We ran HISS+SOC on L12 Rh3Ti and found that its lowest zone-centre optic mode frequency (negative when imaginary) is 174.3 1/cm. We ran DFT (r2SCAN) on V2Cu (P21/m) and found that its lowest zone-centre optic mode frequency (negative when imaginary) is 97.65 1/cm.